Computed values

Q: What does PBE give for F4LiNi in Cmmm, no. 65?
A: The cell volume (12 atoms) is 129.1 Å³ and the volume per atom is 10.76 Å³.

Task: estimate the r²SCAN result for CaIr4Y in F-43m, no. 216.
Answer: unit cell volume (24 atoms) 427.3 Å³